Computed values

cesium protactinium zirconium telluride Cs3Pa3ZrTe8 in No. 166 by r²SCAN+rVV10 => cesium 5p occupation number per atom 6.0, Cs 5p-band center vs. E_F (occupied states) -10.08 eV, protactinium 6d occupation number per atom 2.6, protactinium 5f occupation number per atom 1.9, Pa 5f-band center vs. E_F (occupied states) -0.73 eV, zirconium 4d occupation number per atom 2.9
Y2TiPt4Ga3 in P-4m2 by DFT (r2SCAN) => yttrium 4d occupation number per atom 1.9, Y 4d-band center vs. E_F (occupied states) -2.70 eV, titanium 3d occupation number per atom 2.8, Ti 3d-band center vs. E_F (occupied states) -2.17 eV, platinum 5d occupation number per atom 8.9, Pt 5d-band center vs. E_F (occupied states) -3.97 eV
BiTaO4 in C2/c by DFT (r2SCAN) => oxygen 2p occupation number per atom 4.9, occupied O 2p band center relative to the valence band maximum -2.74 eV
Pt5Ga3 intermetallic in No. 55 by DFT (r2SCAN) => platinum 5d occupation number per atom 9.0, Pt 5d-band center vs. E_F (occupied states) -3.88 eV, gallium 4s occupation number per atom 1.1, Ga 4s-band center vs. E_F (occupied states) -8.00 eV, gallium 4p occupation number per atom 2.2, Ga 4p-band center vs. E_F (occupied states) -5.20 eV
InSnF3 in P21/m by r²SCAN+rVV10 => tin 5p occupation number per atom 1.0, occupied Sn 5p band center relative to the valence band maximum -4.69 eV, fluorine 2p occupation number per atom 5.6, occupied F 2p band center relative to the valence band maximum -5.32 eV
BaPt2Ga5 intermetallic in No. 71 by DFT (r2SCAN) => gallium 4p occupation number per atom 2.1, Ga 4p-band center vs. E_F (occupied states) -3.61 eV
zirconium iridium bismuth arsenide Zr2Ir2BiAs in No. 6 by DFT (r2SCAN) => bismuth 6p occupation number per atom 3.5, occupied Bi 6p band center relative to the valence band maximum -3.47 eV, arsenic 4s occupation number per atom 1.6, occupied As 4s band center relative to the valence band maximum -11.52 eV, arsenic 4p occupation number per atom 3.7, occupied As 4p band center relative to the valence band maximum -3.74 eV
C10H6OS2 in No. 19 by r²SCAN+rVV10 => sulfur 3p occupation number per atom 3.8, occupied S 3p band center relative to the valence band maximum -3.90 eV
fcc K by DFT (r2SCAN) => potassium 3p occupation number per atom 6.0, K 3p-band center vs. E_F (occupied states) -16.33 eV
Ti4WGa3 intermetallic in No. 139 by DFT (r2SCAN) => gallium 4p occupation number per atom 2.5, Ga 4p-band center vs. E_F (occupied states) -3.31 eV
Co1 Ge1 Li2 S4 in No. 7 by DFT (r2SCAN) => cobalt 3d occupation number per atom 7.4, occupied Co 3d band center relative to the valence band maximum -2.18 eV, germanium 4s occupation number per atom 1.2, occupied Ge 4s band center relative to the valence band maximum -10.08 eV, germanium 4p occupation number per atom 2.2, sulfur 3p occupation number per atom 4.9
copper nickel gallium sulfide Cu2NiGaS4 in No. 121 by DFT (r2SCAN) => copper 3d occupation number per atom 9.6, Cu 3d-band center vs. E_F (occupied states) -2.31 eV, nickel 3d occupation number per atom 8.5, Ni 3d-band center vs. E_F (occupied states) -2.67 eV, gallium 4s occupation number per atom 1.0, Ga 4s-band center vs. E_F (occupied states) -8.41 eV
Y3Ru2Zn4 intermetallic in No. 12 by DFT (r2SCAN) => yttrium 4d occupation number per atom 2.3, Y 4d-band center vs. E_F (occupied states) -2.16 eV, ruthenium 4d occupation number per atom 7.8, Ru 4d-band center vs. E_F (occupied states) -1.73 eV, zinc 3d occupation number per atom 9.9, Zn 3d-band center vs. E_F (occupied states) -7.31 eV
cesium lithium nickel chloride Cs2LiNiCl6 in No. 164 by r²SCAN+U+rVV10 => cesium 5p occupation number per atom 6.0, Cs 5p-band center vs. E_F (occupied states) -6.10 eV, nickel 3d occupation number per atom 8.2, Ni 3d-band center vs. E_F (occupied states) -3.39 eV, chlorine 3p occupation number per atom 5.6, Cl 3p-band center vs. E_F (occupied states) -1.62 eV
hafnium titanium nickel arsenide HfTi2Ni4As4 in No. 6 by DFT (r2SCAN) => arsenic 4s occupation number per atom 1.6, As 4s-band center vs. E_F (occupied states) -12.39 eV, arsenic 4p occupation number per atom 3.9, As 4p-band center vs. E_F (occupied states) -4.59 eV
magnesium manganese selenide Mg4MnSe5 in No. 8 by r²SCAN+rVV10 => manganese 3d occupation number per atom 5.3, occupied Mn 3d band center relative to the valence band maximum -2.13 eV, selenium 4p occupation number per atom 5.4, occupied Se 4p band center relative to the valence band maximum -1.89 eV
B1 Co1 Ni2 O5 in No. 55 by r²SCAN+U => oxygen 2p occupation number per atom 5.1, occupied O 2p band center relative to the valence band maximum -4.14 eV
lutetium ruthenium boride Lu2RuB6 in No. 55 by DFT (r2SCAN) => lutetium 5d occupation number per atom 2.1, Lu 5d-band center vs. E_F (occupied states) -4.52 eV, lutetium 4f occupation number per atom 14, Lu 4f-band center vs. E_F (occupied states) -4.50 eV, ruthenium 4d occupation number per atom 7.0, Ru 4d-band center vs. E_F (occupied states) -3.63 eV
K2ThBr4Cl2 in C2/m by r²SCAN+rVV10 => potassium 3p occupation number per atom 6.0, occupied K 3p band center relative to the valence band maximum -11.98 eV, thorium 6d occupation number per atom 2.2, thorium 5f occupation number per atom 0.7, occupied Th 5f band center relative to the valence band maximum -0.83 eV, bromine 4p occupation number per atom 5.4
Br1 Cs4 F1 H2 in No. 74 by r²SCAN+rVV10 => cesium 5p occupation number per atom 6.0, occupied Cs 5p band center relative to the valence band maximum -8.20 eV, hydrogen 1s occupation number per atom 1.6, occupied H 1s band center relative to the valence band maximum -0.29 eV, bromine 4p occupation number per atom 5.8, occupied Br 4p band center relative to the valence band maximum -2.45 eV
KDy(C2O4)(SO4)·H2O in No. 14 by r²SCAN+rVV10 => carbon 2p occupation number per atom 1.8, occupied C 2p band center relative to the valence band maximum -6.52 eV, sulfur 3p occupation number per atom 1.2, occupied S 3p band center relative to the valence band maximum -5.88 eV, oxygen 2p occupation number per atom 4.8, occupied O 2p band center relative to the valence band maximum -3.08 eV
V12FeSn3 in Pmmm by DFT (r2SCAN) => vanadium 3d occupation number per atom 4.0, V 3d-band center vs. E_F (occupied states) -1.52 eV, iron 3d occupation number per atom 6.7, Fe 3d-band center vs. E_F (occupied states) -2.55 eV, tin 5s occupation number per atom 1.3, Sn 5s-band center vs. E_F (occupied states) -8.66 eV
As3 Cs1 O12 Zr2 in No. 167 by DFT (r2SCAN) => cesium 5p occupation number per atom 6.0, occupied Cs 5p band center relative to the valence band maximum -5.48 eV, zirconium 4d occupation number per atom 1.7, occupied Zr 4d band center relative to the valence band maximum -3.14 eV, arsenic 4s occupation number per atom 0.5, occupied As 4s band center relative to the valence band maximum -8.08 eV
WFePd6 in P4/mmm by DFT (r2SCAN) => tungsten 5d occupation number per atom 4.7, W 5d-band center vs. E_F (occupied states) -3.62 eV, iron 3d occupation number per atom 6.4, Fe 3d-band center vs. E_F (occupied states) -3.72 eV, palladium 4d occupation number per atom 9.3, Pd 4d-band center vs. E_F (occupied states) -3.53 eV